First-principles data

When BaSr2CuF8 in P-1 is calculated with r2SCAN, the energy above hull is 76 meV/atom, the cohesive energy is 4.95 eV/atom and the density is 4.48 g/cm³.
When MgRuIrSn in F-43m is calculated with PET-OMat-S (machine-learned potential), the lowest optical phonon at the zone centre (negative if imaginary) is 141.3 cm⁻¹.
We ran r2SCAN on the (0 0 1) orthorhombic Al2MgO4 surface in No. 63 (outermost layer O, subsurface Al, from the bulk band edges) and found that its surface electron affinity is 1.30 eV.
Measurements on NbI4 (Cmc21) find a density of 5.6 g/cm³ and a formation enthalpy of -260 kJ/mol. We ran r²SCAN+rVV10 on orthorhombic NbI4 in No. 36 and found that its energy above hull is 0.0 meV/atom, its cohesive energy is 3.09 eV/atom, its density is 5.52 g/cm³ and its formation energy with spin-orbit coupling is -0.562 eV/atom.
We ran r2SCAN on tetragonal MgCa2 in No. 123 and found that its absorption of a small sphere in water (400 to 700 nm) is 48 μm²/μm³ and its absorption of a small sphere in water (700 to 1350 nm) is 4.8 μm²/μm³.
We ran r²SCAN+rVV10 on orthorhombic BaP in No. 61 (at a temperature of 600 K) and found that its median free path (heat carriers) is 12 nm, its median speed (heat carriers) is 1.8 km/s and its median lifetime (heat carriers) is 6.6 ps.
When the (100) surface of TiVN2 in P4/mmm (ending in VN over TiN) is calculated with r2SCAN, the work function is 3.67 eV.
We ran r2SCAN on hexagonal TlCdCe in No. 194 and found that its plasma frequency is 2.29 eV, its rms Fermi velocity is 3.18 ×10⁵ m/s, its resistivity times mean free path is 32.9 ×10⁻¹⁶ Ω m², its lowest plasma frequency is 1.86 eV, its highest plasma frequency is 2.96 eV and its resistivity times mean free path along best axis is 19.1 ×10⁻¹⁶ Ω m².
When cubic SnTe (111) covered by hexagonal Ti2AlC (0001) is calculated with r²SCAN+rVV10 (remark: this method failed a lab check: work of separation), the work of separation is 2.74 J/m².
We ran r2SCAN on cubic CsMnCrC6N6 in No. 216 and found that its other spins edge below the valence band top is 1.72 eV and its other spins edge above the conduction band bottom is 1.71 eV.
When monoclinic V2Mg2CuO8 in No. 14 (temperature: 300) is calculated with HSE06, the share of the heat-carrying phonons' scattering that is by four-phonon collisions at 300 K by the Boltzmann equation in HSE06 is 6.9 % and the free path beyond which half of the heat is carried at 300 K by the Boltzmann equation in HSE06 is 48.9 nm.
When RuSiP3O11 in R-3c (at 300 K) is calculated with r2SCAN, the lattice thermal conductivity (a) is 4.8 W/(m K), the lattice thermal conductivity (b) is 4.8 W/(m K) and the lattice thermal conductivity (c) is 5.2 W/(m K).
We ran DD-RSH-CAM on antimony replacing selenium (Sb_Se) in orthorhombic Ge4Se9 in No. 29 (at (0.15, 0.34, 0.48), Wyckoff 4a) and found that its zero phonon line (hole capture at charge -1) is 2.01 eV, its relaxation energy (hole capture at charge -1) is 0.32 eV, its mean phonon energy (hole capture at charge -1) is 28 meV, its classical barrier to nonradiative capture (hole capture at charge -1) is 2.24 eV, its emission peak if radiative (hole capture at charge -1) is 1.69 eV and its emission width at 300 K (hole capture at charge -1) is 0.32 eV.
We ran r2SCAN on orthorhombic AgIrSc3 in No. 63 and found that its states at the Fermi level is 0.58 per eV per atom.
When orthorhombic Ca5Ba3 in No. 65 is calculated with r2SCAN, the elastic constant (C44) is 11.6 GPa, the elastic constant (C55) is 14.9 GPa and the elastic constant (C66) is 9.8 GPa.
When the (11-1) surface of PbNb2O6 in C2/c is calculated with r2SCAN, the surface energy is 0.66 J/m2.
When the (010) surface of SrCoGe2O6 in C2/c (ending in 2 O over Sr, from the bulk band edges) is calculated with HSE06, the surface electron affinity is 3.25 eV.
When orthorhombic CuBiBaTe3 in No. 63 is calculated with r2SCAN, the onset of strong absorption (10 per μm) is 1.647 eV, the reflectance at 589 nm is 43.53 %, the refractive index at 589 nm is 4.591, the extinction coefficient at 589 nm is 1.123, the refractive index at 193 nm is 1.178 and the extinction coefficient at 193 nm is 1.837.
We ran r²SCAN+rVV10 on orthorhombic BiLa4As2 in No. 63 and found that its states at the Fermi level is 0.63 per eV per atom.
We ran r2SCAN on BiNbO4 in C2/c and found that its nearest neighbours (Nb–O) is 1.96 Å and its nearest neighbours (Bi–O) is 2.13 Å.
We ran PBEsol on YMn2O6 in P-31m and found that its bulk modulus is 174 GPa.
We ran r²SCAN+rVV10 shifted to the HSE06 gap on GaSnBr3 in R3c and found that its onset of direct absorption at 1 per μm is 3.68 eV, its calculated onset above band gap is 0.22 eV, its onset of direct absorption at 10 per μm is 3.80 eV, its direct absorption at 589 nm is 0.00 per μm and its efficiency of an ideal solar cell 0.5 μm thick by direct absorption is 0.6 %.
When cubic Pt3Co in No. 221 (at a temperature of 600 K) is calculated with r2SCAN, the median free path (heat carriers) is 7.4 nm, the median speed (heat carriers) is 2.0 km/s and the median lifetime (heat carriers) is 3.2 ps.
When the (21-31) rhombohedral VTi6O12 surface in No. 148 is calculated with r2SCAN, the work function is 3.97 eV.
We ran r2SCAN on orthorhombic TaTiBaRbO6 in No. 36 and found that its volume is 13.7 Å³/atom.
When rhombohedral V2Mg3O8 in No. 166 is calculated with r2SCAN, the volume is 10.9 Å³/atom.
We ran r2SCAN on monoclinic BeZnS2 in No. 8 and found that its mean Bader basin volume (Zn) is 12.6 Å³, its mean Bader basin volume (Be) is 2.1 Å³ and its mean Bader basin volume (S) is 26.3 Å³.
We ran r²SCAN+rVV10 on rhombohedral NpH2Br in No. 166 and found that its hole mass (in the ab plane) is 4.9 m_e.
When CaNi2O4 in P2/c (at 600 K) is calculated with r²SCAN+U, the median free path (heat carriers) is 16 nm, the median speed (heat carriers) is 4.1 km/s and the median lifetime (heat carriers) is 3.6 ps.
When rhombohedral MnZnLa2O6 in No. 148 is calculated with r²SCAN+U, the mean spins with what they induce (Mn) is 3 μB.
We ran PBEsol on the (0 0 1) orthorhombic Al4GaTi2Ge surface in No. 65 and found that its surface energy is 1.66 J/m2.
We ran r²SCAN+U on rhombohedral NiAg3Cl6 in No. 148 and found that its energy of formation is -0.69 eV/atom.